{"formula": "B1 MgO", "xc": "DFT (r2SCAN)", "Fröhlich coupling constant αh": 4.0, "dimensionless Fröhlich coupling strength for conduction electrons": 1.7}
{"formula": "zinc-blende InP", "sg": "F-43m", "xc": "DFT (r2SCAN)", "Fröhlich coupling constant αh": 0.29, "dimensionless Fröhlich coupling strength for conduction electrons": 0.12}